formula & symmetry & system & functional & result \\
\hline
Cd2NaCsP2 & P4mm & on the lattice of CsNaMg2P2 & HSE06 & mean distance to the nearest neighbour 2.904 Å; mean distance from the Cd site to its 4 nearest neighbours 2.712 Å \\
La2CuO4 & Cmce & +0.75% shear strain between [001] and [100] & r²SCAN & mean distance to the nearest neighbour 2.148 Å; shortest distance from Cu to its first shell of neighbours 1.904 Å; longest distance from Cu to its first shell of neighbours 1.918 Å \\
In3PtLa4 & Pmm2 & on the lattice of La4NiIn3 & r²SCAN & mean distance to the nearest neighbour 2.987 Å; mean distance from the Pt site to its 9 nearest neighbours 3.149 Å \\
ScIn2Cu3O6 & C2/m & on the lattice of Cu3In2AlO6 & r²SCAN & mean distance to the nearest neighbour 1.873 Å; mean distance from the Sc site to its 6 nearest neighbours 2.076 Å \\
Pd2CuSn4 & R-3m & +5.4% shear strain between [0001] and [1-100] & r²SCAN & mean distance to the nearest neighbour 2.655 Å; shortest distance from Pd to its first shell of neighbours 2.596 Å; longest distance from Pd to its first shell of neighbours 2.861 Å \\
AuCuLu2 & Fm-3m & on the lattice of Y2CuAu & PBEsol & mean distance to the nearest neighbour 3.027 Å; mean distance from the Lu site to its 8 nearest neighbours 3.027 Å \\
Hg4SSeTe2 & I-42m & +2.4% uniaxial strain along [110], other dimensions held & r²SCAN & mean distance to the nearest neighbour 2.691 Å; shortest distance from Hg to its first shell of neighbours 2.625 Å; longest distance from Hg to its first shell of neighbours 2.838 Å \\
TiMo2Se6 & P-31m & on the lattice of Zr2TiSe6 & r2SCAN+rVV10 & mean distance to the nearest neighbour 2.609 Å; mean distance from the Mo site to its 6 nearest neighbours 2.611 Å \\
Lu4Ba3O9 & R32 & +5.4% shear strain between [11-20] and [1-100] & r²SCAN & mean distance to the nearest neighbour 2.262 Å; shortest distance from O to its first shell of neighbours 2.128 Å; longest distance from O to its first shell of neighbours 2.386 Å \\
Bi2RaO6 & P-31m & on the lattice of RaSb2O6 & HSE06 & mean distance to the nearest neighbour 2.131 Å; mean distance from the Bi site to its 6 nearest neighbours 2.061 Å \\
Fr2BaSrF6 & Fm-3m & +2% biaxial strain in the (111) plane, other dimensions held & HSE06 & mean distance to the nearest neighbour 2.664 Å; shortest distance from Fr to its first shell of neighbours 3.513 Å; longest distance from Fr to its first shell of neighbours 3.571 Å \\
TaNbCN & P3m1 & (11-20) surface, 4.5 Å film & r²SCAN & mean distance to the nearest neighbour 2.098 Å; distance between the film's outermost nuclei 2.801 Å; shortest distance between two atoms 2.025 Å \\
CoIr2Mo & Cmcm & +1.5% biaxial strain in the (001) plane, other dimensions held & r²SCAN & mean distance to the nearest neighbour 2.633 Å; shortest distance from Co to its first shell of neighbours 2.629 Å; longest distance from Co to its first shell of neighbours 2.747 Å \\
La2Ge2Se & R-3m & +1.5% shear strain between [0001] and [11-20] & r²SCAN & mean distance to the nearest neighbour 2.883 Å; shortest distance from La to its first shell of neighbours 3.124 Å; longest distance from La to its first shell of neighbours 3.369 Å \\
AlInPAs & Pmm2 & +3% biaxial strain in the (001) plane, other dimensions held & r²SCAN & mean distance to the nearest neighbour 2.506 Å; shortest distance from P to its first shell of neighbours 2.455 Å; longest distance from P to its first shell of neighbours 2.603 Å \\
B5N4P & I-4 & (100) surface, 6.0 Å film & HSE06 & mean distance to the nearest neighbour 1.511 Å; distance between the film's outermost nuclei 5.205 Å; shortest distance between two atoms 1.376 Å \\
PdPt5S12 & C2/m & on the lattice of Pt5PdSe12 & r2SCAN+D3(BJ) & mean distance to the nearest neighbour 2.430 Å; mean distance from the S site to its 3 nearest neighbours 2.431 Å \\
Ag2BaGeSe4 & I-42m & on the lattice of BaAg2SiSe4 & HSE06 & mean distance to the nearest neighbour 2.558 Å; mean distance from the Ge site to its 4 nearest neighbours 2.346 Å \\
Pt8Ge & I4/mmm & (100) surface, 8.3 Å film & r²SCAN & mean distance to the nearest neighbour 2.616 Å; distance between the film's outermost nuclei 7.475 Å; shortest distance between two atoms 2.459 Å \\
NiCuO2 & - & slab model of the (100) surface, about 7 Å thick (on the ordered crystal's own axes), with Na for the outermost Cu & PBEsol & mean distance to the nearest neighbour 1.945 Å; height between the outermost atoms 5.974 Å; distance from a replaced site to the nearest atom of the rest of the film 2.242 Å \\
AlRu7 & Fm-3m & +6.75% shear strain between [110] and [001] & r²SCAN & mean distance to the nearest neighbour 2.618 Å; shortest distance from Ru to its first shell of neighbours 2.618 Å; longest distance from Ru to its first shell of neighbours 2.746 Å \\
SnSb3 & R-3m & +2% uniaxial strain along [11-20], other dimensions held & r²SCAN & mean distance to the nearest neighbour 2.909 Å; shortest distance from Sn to its first shell of neighbours 2.996 Å; longest distance from Sn to its first shell of neighbours 3.361 Å \\
Zn2Pt5Nb & I4/mmm & -3% biaxial strain in the (001) plane, other dimensions held & r²SCAN & mean distance to the nearest neighbour 2.646 Å; shortest distance from Zn to its first shell of neighbours 2.621 Å; longest distance from Zn to its first shell of neighbours 2.722 Å \\
In2Al2As3Sb & Fmm2 & on the lattice of In2Ga2As3Sb & r²SCAN & mean distance to the nearest neighbour 2.542 Å; mean distance from the Al site to its 4 nearest neighbours 2.532 Å \\